intermetallic Zr₂VZn₃ (R3̄m); LDA; total magnetic moment 0.00 μB per formula unit
Cu₄MgSe₂S (R3̄m); HSEsol; total magnetic moment 0.00 μB per formula unit
Cs3Cd2Cl7 (I4/mmm); HSE06+D3; total magnetic moment 0.00 μB per formula unit
dysprosium nickel copper silicide (DyNiCuSi₂) (P4/nmm); r2SCAN (remark: 4f moments left out); total magnetic moment 0.00 μB per formula unit
RbTlEr₄Ta₂W₄O₂₄ (P2); PBE0 (remark: 4f moments left out); total magnetic moment 0.00 μB per formula unit
intermetallic FeCoPt₄Ni₄ (P4mm); PBEsol (remark: another spin order may be lower); total magnetic moment 8.38 μB per formula unit
Fe14RuIr (Cmmm); r2SCAN; total magnetic moment 39.57 μB per formula unit
cotunnite HfO₂; r2SCAN; total magnetic moment 0.00 μB per formula unit
O3-LiCrO₂; PBEsol (remark: not the ground state); total magnetic moment 3.0 μB per formula unit
Ni6NbMo2SbO17 (R3); r2SCAN+U+rVV10 (remark: the magnetic order is undecided); total magnetic moment 4.00 μB per formula unit
Ag₅TeO₆ (C2/m); r2SCAN; total magnetic moment 0.00 μB per formula unit
intermetallic Co₅Pt₄ (I4/mmm); r2SCAN; total magnetic moment 11.56 μB per formula unit